{"formula": "HfWMn4", "sg": "F-43m, #216", "xc": "r²SCAN", "logarithmic derivative of the magnetic moment with respect to volume": 1.60, "bulk modulus −V(∂P/∂V) [GPa]": 114}
{"formula": "VWPd4", "sg": "P4/mmm, #123", "xc": "r²SCAN", "logarithmic derivative of the magnetic moment with respect to volume": 1.60, "bulk modulus −V(∂P/∂V) [GPa]": 197}
{"formula": "Y2ScFe9", "sg": "R-3m, #166", "xc": "r²SCAN", "logarithmic derivative of the magnetic moment with respect to volume": 0.77, "bulk modulus −V(∂P/∂V) [GPa]": 110}
{"formula": "CoZnAs", "sg": "P4/nmm, #129", "xc": "r²SCAN", "logarithmic derivative of the magnetic moment with respect to volume": 2.68, "bulk modulus −V(∂P/∂V) [GPa]": 120}
{"formula": "A15 Ti3Pt", "xc": "r²SCAN", "logarithmic derivative of the magnetic moment with respect to volume": 1.63, "bulk modulus −V(∂P/∂V) [GPa]": 165}
{"formula": "V2ZnN", "sg": "P63/mmc, #194", "xc": "r²SCAN", "logarithmic derivative of the magnetic moment with respect to volume": 3.72, "bulk modulus −V(∂P/∂V) [GPa]": 169}
{"formula": "Hf2Cr4Ge5", "sg": "Ibam, #72", "xc": "r²SCAN", "logarithmic derivative of the magnetic moment with respect to volume": 1.57, "bulk modulus −V(∂P/∂V) [GPa]": 97.0}
{"formula": "VMn4Co10Si5", "sg": "R-3m, #166", "xc": "r²SCAN", "logarithmic derivative of the magnetic moment with respect to volume": 0.28, "bulk modulus −V(∂P/∂V) [GPa]": 233}
{"formula": "CrTeSe", "sg": "P3m1, #156", "xc": "r2SCAN+rVV10", "logarithmic derivative of the magnetic moment with respect to volume": 0.35, "bulk modulus −V(∂P/∂V) [GPa]": 34.8}
{"formula": "Ni6AlGe", "sg": "P4/mmm, #123", "xc": "r²SCAN", "logarithmic derivative of the magnetic moment with respect to volume": 1.28, "bulk modulus −V(∂P/∂V) [GPa]": 208}
{"formula": "BaAg2F6", "sg": "P-31m", "xc": "r²SCAN", "logarithmic derivative of the magnetic moment with respect to volume": 0.01, "bulk modulus −V(∂P/∂V) [GPa]": 43.9}
{"formula": "V3Ru3Ir2", "sg": "Pmmm, #47", "xc": "r²SCAN", "logarithmic derivative of the magnetic moment with respect to volume": 4.49, "bulk modulus −V(∂P/∂V) [GPa]": 291}